* LaB₂C₂ in I4/mcm: r²SCAN N(EF) 0.16 per eV per atom
* TiCrRhZn in F-43m: r²SCAN N(EF) 0.056 per eV per atom
* Sc₄NiGe₃ in Pmm2: r²SCAN N(EF) 0.69 per eV per atom
* LaPd2In2 in P21/m: r²SCAN N(EF) 0.51 per eV per atom
* ScNi₂Si in P6₃/mmc: r²SCAN N(EF) 0.49 per eV per atom
* Ti₅Co₆Ni in Immm: r²SCAN N(EF) 0.54 per eV per atom
* Sc2Ir3Al in Cmmm: r²SCAN N(EF) 0.085 per eV per atom
* BaAg10In2 in Fmmm: r²SCAN N(EF) 0.29 per eV per atom